Computed values

TlBiF8 (P1) by r2SCAN+rVV10 → total magnetic moment 0.00 μB per formula unit
FeNi4Pd2Pt (Pmmm, No. 47) by v2-sregTM (remark: another spin order may be lower) → magnetic moment 6.89 μB per formula unit